Simulation summary

Task: estimate the r²SCAN+rVV10 result for lanthanum tantalum oxynitride (LaTaON2) in I2_12_12_1, No. 24.
Answer: unit cell volume (20 atoms) 263.2 Å³ and volume per atom 13.16 Å³

Task: estimate the r²SCAN result for ScAgSe2 in P3m1.
Answer: unit cell volume 95.45 Å³ and number of atoms in the cell 4

Task: estimate the PBE+D3(BJ) result for Sn2SeTe3 in P3m1, No. 156.
Answer: unit cell volume 176.7 Å³, number of atoms in the cell 6 and volume per atom 29.44 Å³

Task: estimate the DFT-LDA result for Sb4NI in P3m1.
Answer: unit cell volume 304.8 Å³ and number of atoms in the cell 12

Task: estimate the HSE result for TiLiK2Cl6 in P-3m1, No. 164.
Answer: unit cell volume (10 atoms) 261.1 Å³

Q: What does GGA-PBEsol give for Y4P2Se3 in P-6m2, No. 187?
A: The unit cell volume is 232.5 Å³, the number of atoms in the cell is 9 and the volume per atom is 25.84 Å³.

Q: What does r²SCAN-L give for Al3CuNiIr in P4mm, No. 99?
A: The unit cell volume (6 atoms) is 76.68 Å³ and the volume per atom is 12.78 Å³.

Q: What does r²SCAN+rVV10 give for Hg5Te4S in P3m1?
A: The unit cell volume is 657.6 Å³, the number of atoms in the cell is 20 and the volume per atom is 32.88 Å³.

Task: estimate the GGA-PBEsol result for SnMnN2 in I-42d, No. 122 (remark: not the ground state).
Answer: unit cell volume (16 atoms) 223.2 Å³

Q: What does r²SCAN+rVV10 give for MoNi3 in P63/mmc?
A: The unit cell volume (Z = 2) is 91.82 Å³.

Q: What does r²SCAN give for SnAlZn2Rh4 in P4/mmm, No. 123?
A: The unit cell volume (Z = 1) is 112.5 Å³.

Q: What does r²SCAN+rVV10 give for BeThLaSi3 in Imm2, No. 44?
A: The unit cell volume (12 atoms) is 241.2 Å³ and the volume per atom is 20.10 Å³.

Task: estimate the GGA-PBE result for titanium(III) nitride (TiN).
Answer: unit cell volume (8 atoms) 76.73 Å³

Q: What does PET-MAD-S 1.6 (machine-learned potential) give for In4Sb3As in P-43m, No. 215?
A: The unit cell volume is 265.9 Å³, the number of atoms in the cell is 8 and the volume per atom is 33.23 Å³.

Task: estimate the r²SCAN+rVV10 result for HfPbTl2S4 in C2/c, No. 15.
Answer: unit cell volume 807.4 Å³ and number of atoms in the cell 32

Task: estimate the PET-OMat-S (machine-learned potential) result for In2GaAs3 in Cmcm, No. 63 (remark: doubtful: it relaxed to a cell whose proportions differ from the given one's by over 8%).
Answer: unit cell volume (Z = 4) 639.9 Å³